Computed values

formula & symmetry & method & energy above hull [meV/atom] & cohesive energy [eV/atom] & states at Fermi level [per eV per atom] & unenhanced Sommerfeld coefficient [mJ/(mol K²)] & density [g/cm³] & observed \\
\hline
ZrNi4 & Imma & DFT-r2SCAN & 68 & 5.16 & 0.50 & 5.90 & 8.70 & ZrNi4 (phase not stated): density 8.4 g/cm³ \\
BaMg4AgZn2 & R-3m & DFT-r2SCAN & 93 & 1.92 & 0.43 & 8.08 & 4.05 & - \\